Computed values

Cr1 Pd2 Zn1 (Fmmm); r2SCAN meta-GGA; magnetic moment per formula unit: 0.00 μB
CoCu2 (I4/mmm); r2SCAN meta-GGA (remark: another spin order may be lower); net magnetic moment: 1.73 μB per formula unit
Ca1 Fe2 O12 Si4 (C2); r2SCAN meta-GGA; total magnetic moment: 0.00 μB/formula unit
C15 ZrCo2 (Fd-3m); PBE+D3; total spin moment per formula unit: 0.00 μB